crystal, space group, case, method, remark, result
K1 N7 P4, Pmn21, -, HSE06, -, calculated Eg (direct) 5.65 eV; calculated Eg^SOC 5.65 eV
EuGd2O4, Fd-3m, -, r2SCAN shifted to the HSE06 gap, -, n(0) 2.06; optical permittivity ε_opt 4.25; real part of the complex refractive index at 589 nm 2.27; energy at which direct absorption first reaches 1 per micrometre 2.25 eV; calculated absorption threshold measured from the band-gap energy 0.17 eV; energy at which direct absorption first reaches 10 per micrometre 2.64 eV
orthorhombic-I hafnium oxide, -, "interstitial H atom (H_i), in the growth that favours it most", r2SCAN with HSE06 band edges, -, midgap formation energy 1.07 eV
(100) Ag2 Br2 Cl2 Zn1 surface, Pmn21, -, r2SCAN+rVV10, -, surface energy σ 0.3 J m⁻²
amorphous Hf88Mg12 oxide, -, -, r2SCAN+rVV10, a learned potential made the glass, "cv (harmonic, 500 K) 0.338 J/g·K; cv (harmonic, 600 K) 0.349 J/g·K"
amorphous Hf16.67Si16.67O66.67, -, "Ta-for-Hf substitution (Ta_Hf), mean over sites", HSE06, this method missed its lab check; a learned potential made the glass; only 3 of 6 sites gave a value; often inside a band, vertical (Franck–Condon) 0 → -1 transition level above the VBM 6.10 eV; vertical CTL (0 → -1) depth from the CBM -0.16 eV
Ag6 Ga4 Sr1, P-6m2, -, r2SCAN, -, interband ε2 at 0.5 eV 103; interband ε2 at 0.75 eV 68; interband ε2 at 1 eV 46; interband ε2 at 1.25 eV 32; interband ε2 at 1.5 eV 19; interband ε2 at 2 eV 13
Al1 In1 Mg1 Te4, I-4, -, rev-vdW-DF2, doubtful, electron effective mass 0.42 m0
K1 Na2 Ni2 O4, P21/c, -, r2SCAN+U, -, volume 14 Å3/atom
La1 O6 Pd1 Sb1, P312, conduction electrons, HSE06 + spin-orbit coupling, -, thermopower at 600 K for a doping level of 1e+18 cm⁻³ -763 μV/K; thermopower at 600 K for a doping level of 1e+19 cm⁻³ -565 μV/K; thermopower at 600 K for a doping level of 1e+20 cm⁻³ -368 μV/K; thermopower at 600 K for a doping level of 1e+21 cm⁻³ -181 μV/K
Ir6 Ni2 Ru3, P-1, -, HSE06, -, calculated band gap 0.0 eV
Mg2 O8 Sn3, P63mc, at 600 K, r2SCAN, -, phonon frequency at which cumulative κ_lat reaches 50% of the total 66 cm⁻¹; phonon frequency at which cumulative κ_lat reaches 90% of the total 160 cm⁻¹
CaAg3Ni4O12, Im-3, -, HSE06, -, calculated band gap 0.0 eV
Ca2 Pd2 Si1, Fdd2, -, r2SCAN, -, stiffness coefficient c44 21.5 GPa; stiffness coefficient c55 35.1 GPa; stiffness coefficient c66 37.2 GPa
V2O5, Pnma, "O vacancy, site 4c at 0.29 0.25 0.88", r2SCAN+rVV10 with HSE06 band edges, further charges may be stable, luminescence band width at 300 K for capture of a hole by the defect with charge +1 0.51 eV
Y2Sc3Si4, P21/c, -, r2SCAN, -, mean Y Bader volume 16.5 Å³; mean Sc Bader volume 11.8 Å³; mean Si Bader volume 28.8 Å³
Al1 In1 K2 Sb2, Cm, 1 + 1 superlattice, PET-OMAD-S (machine-learned potential), -, volume 34 Å3/atom
(101) Al2 In1 Sb3 surface, Cc, -, r2SCAN+rVV10, -, surface energy σ 0.7 J m⁻²
Am4 O14 Ti1 Zr3, R-3m, -, r2SCAN shifted to the HSE06 gap, -, refractive index for 589 nm light polarised normal to the c axis 2.21; refractive index nc at 589 nm 2.22
Pt1 Sb1 Ti6, Pm-3, -, r2SCAN, -, mean Ti Bader volume 12.9 Å³; mean Pt Bader volume 28.5 Å³; mean Sb Bader volume 27.5 Å³
Ag1 Cl6 Rb1 Sb1, P312, -, r2SCAN+rVV10, -, net magnetic moment μ 0.0 μB/atom
Al3 Ir1 La3 Sn2, P-62m, -, r2SCAN, -, Al quadrupolar coupling magnitude 9.75 MHz; highest-frequency Al NQR line 2.93 MHz; Sn-site Vzz -22.3 ×10²¹ V/m²; electric field gradient asymmetry η at the tin nucleus 0.00
Ga2 Mn1 O8 Te1, Cmmm, -, HSE06, -, largest magnitude of the magnetisation integrated over one Mn-centred atomic sphere 2.63 μ_B
Ge1 Mg2 Ru2, P4/mbm, -, r2SCAN, -, resistivity–mean free path product along the worst axis 21.9 ×10⁻¹⁶ Ω m²; spin polarization of the current -15 %